DFT results

WCrNi [Imma]
functional: DFT-PBEsol
unit cell volume (12 atoms): 147.4 Å³
volume per atom: 12.28 Å³

ordered Y2Te0.75Se0.25 [Amm2]
functional: DFT (r2SCAN)
unit cell volume: 641.6 Å³
number of atoms in the cell: 24

GdNiO2 [C2/m]
functional: r²SCAN+U
unit cell volume: 128.5 Å³
number of atoms in the cell: 8

Nb6PdGa [Pm-3]
functional: DFT (r2SCAN)
unit cell volume: 138.1 Å³
number of formula units Z: 1
volume per atom: 17.26 Å³

Cs5CuO3 [P4/mmm]
functional: DFT-PBE
unit cell volume (Z = 1): 274.1 Å³

V12Cu3Ni [I4/mmm]
functional: MACE-MPA-0 (machine-learned potential)
unit cell volume: 415.6 Å³
number of atoms in the cell: 32
volume per atom: 12.99 Å³

RbInTe [P63mc]
functional: r²SCAN+rVV10
unit cell volume: 241.7 Å³
number of formula units Z: 2
volume per atom: 40.28 Å³

KHF [C2/m]
functional: SCAN+rVV10
unit cell volume (12 atoms): 201.0 Å³
volume per atom: 16.75 Å³

RhPd3Zn4 [P4/mmm]
functional: vdW-DF-C09
unit cell volume (8 atoms): 107.7 Å³

MgZnTeSe [R3m]
functional: hybrid DFT (HSE06)
unit cell volume (hexagonal axes): 1332 Å³
number of atoms in the cell: 48
volume per atom: 27.76 Å³

MgPaI6 [C2/m]
functional: r²SCAN+rVV10
unit cell volume (16 atoms): 648.5 Å³

Cs3Sb2Te3 [R3]
functional: r²SCAN+rVV10
unit cell volume (hexagonal axes, Z = 6): 2333 Å³